Simulation summary

Crystal & Space group & System & Method & Remark & Result \\
\hline
Ba$_{2}$TaO$_{4}$ & I4/mmm & (103) surface, terminated by half a plane of O over O and Ba & r2SCAN meta-GGA & - & surface energy 0.86 J/m2 \\
Sr$_{3}$CrSn$_{2}$O$_{9}$ & C2/m & - & r2SCAN+U & - & shear modulus 98.3 GPa; Young's modulus 248 GPa; Poisson ratio 0.26; density 6.10 g/cm³; hydrostatic bulk modulus 171 GPa; universal anisotropy index 0.03 \\
Mg2MnSe3 & Imm2 & - & r2SCAN+rVV10 and HSE06 & signs depend on the cell's orientation & piezoelectric strain coefficient (d15) -9.2 pC/N; piezoelectric strain coefficient (d24) 8.9 pC/N; piezoelectric strain coefficient (d31) -4.0 pC/N; piezoelectric strain coefficient (d32) 4.5 pC/N; piezoelectric strain coefficient (d33) -0.4 pC/N \\
RbNaTiO$_{3}$ & C2/c & (010) surface, terminated by Rb over O & r2SCAN meta-GGA & - & surface energy 0.62 J/m2 \\
n = 3 Ruddlesden–Popper Sr$_{4}$Ti$_{3}$O$_{10}$ & - & - & HSE06 hybrid DFT & - & net magnetic moment 0.00 μB/atom \\
Ca4P2Te & Fd-3m & - & r2SCAN+rVV10 & - & elastic constant (C11) 44.2 GPa; elastic constant (C12) 36.2 GPa; elastic constant (C44) 15.4 GPa \\
La$_{2}$Pt$_{3}$SnGe$_{4}$ & P$\bar{4}$m2 & - & HSE06 hybrid DFT & - & calculated band gap 0.00 eV \\
NbB(001)/MoSe$_{2}$(0001) contact & - & - & r2SCAN+rVV10 with HSE06 band edges & this method failed a lab check: a barrier's change between two metals on one substrate & electron barrier 0.39 eV; hole barrier 1.01 eV \\
Sm$_{2}$Mn$_{2}$Fe$_{15}$ & R$\bar{3}$m & - & r2SCAN meta-GGA & - & states at the Fermi level per eV per atom of its element (Sm 5d) 0.51; states at the Fermi level per eV per atom of its element (Mn 3d) 0.73; states at the Fermi level per eV per atom of its element (Fe 3d) 0.68 \\
BaCoS$_{2}$O$_{8}$ & C2/m & - & GGA-PBEsol & doubtful: the cells may differ in a second way, such as a distortion that only some of them made, so their differences needn't come from the stated change & lowest optical phonon at the zone centre (negative if imaginary) 40.86 cm⁻¹ \\
MoCrNi$_{6}$ & Fmmm & - & r2SCAN meta-GGA & - & mean Bader charge (Mo) 0.57 e; mean Bader charge (Cr) 0.76 e; mean Bader charge (Ni) -0.22 e \\
Na$_{2}$Co(PO$_{4}$)F & Pbcn & - & HSE06 hybrid DFT & - & calculated band gap 4.88 eV \\